First-principles data

According to MACE-MPA-0 (machine-learned potential), YCd$_2$ [Cmcm] has a conventional cell volume (Z = 4) of 295.8 Å³. At the PBE level, LiBS$_2$ [I$\bar{4}$2d] shows a unit cell volume (Z = 4) of 238.4 Å³ and a volume per atom of 14.90 Å³. According to PBEsol, B$_2$AsN [P$\bar{4}$m2] has a volume of the conventional unit cell of 37.81 Å³ and a number of formula units Z of 1. According to PBEsol, TiMnCoSn [F$\bar{4}$3m] has a unit cell volume of 215.0 Å³ and a number of atoms in the cell of 16. According to r2SCAN+rVV10, antiperovskite La3AlN [Pm-3m] has a conventional cell volume (Z = 1) of 131.3 Å³. According to PBEsol, RbCu$_4$Se$_3$ [P4/mmm] has a conventional cell volume (Z = 1) of 155.0 Å³. At the r2SCAN level, NaCl shows a volume of the unit cell of 172.9 Å³ and a number of atoms in the cell of 8. At the PET-MAD-S 1.6 (machine-learned potential) level, ordered CdGa$_{1.5}$Al$_{1.5}$ [P$\bar{4}$m2] shows a unit-cell volume (8 atoms) of 145.2 Å³.